According to r2SCAN+D3(BJ), Ti3S2Se4 [No. 156] (remark: without LO-TO splitting) has a highest Γ-point phonon frequency of 366 cm^-1.
According to r2SCAN, MgCo2Al3 [P4/mmm] has an unscreened Drude plasma frequency ħω_p of 4.99 eV, a lowest principal unscreened plasma frequency of 4.84 eV, a lowest plasmon energy of 17.11 eV, a plasmonic quality factor −ε_1/ε_2 at 633 nm of 0.15, an α_s (opaque sample) of 41 % and a light transmittance τ_v of a 10 nm layer of 24 %.